Simulation summary

* cubic perovskite CsMgF3, (1 0 0) facet: r2SCAN surface energy 0.4 J/m2